- ZnRb2Te3 (#12): r2SCAN+rVV10 net magnetic moment 0.00 μB per atom
- CuYTe2 (#156): r2SCAN net magnetic moment 0.00 μB per atom
- ZnBaGe2Se6 (#1): PBEsol net magnetic moment 0.00 μB per atom
- ordered In0.5Ga0.25Al0.25P (#7): r2SCAN net magnetic moment 0.00 μB per atom
- AlNi2Lu2 (#71): r2SCAN net magnetic moment 0.00 μB per atom
- CoZnCa3O6 (#167): r2SCAN+U net magnetic moment 0.00 μB per atom
- SiSe (C2/m): r2SCAN+rVV10 net magnetic moment 0.00 μB per atom
- AgRuF7 (C2/m): r2SCAN net magnetic moment 0.00 μB per atom
- FeEu2N2H2 (#139): r2SCAN net magnetic moment 2.28 μB per atom
- BaTiO2S (P4mm): r2SCAN net magnetic moment 0.00 μB per atom
- Fe2Pt2Al (I4/mmm): r2SCAN net magnetic moment 0.00 μB per atom
- GaAcLi2 (#225): r2SCAN+rVV10 net magnetic moment 0.00 μB per atom
- SiCH2Br2 (#40): r2SCAN+rVV10 net magnetic moment 0.00 μB per atom
- SnTl3KS3 (#9): r2SCAN net magnetic moment 0.00 μB per atom
- CrGaP (#189): PBE net magnetic moment 0.29 μB per atom
- ScTmO3 (#155): r2SCAN (remark: 4f moments left out) net magnetic moment 0.00 μB per atom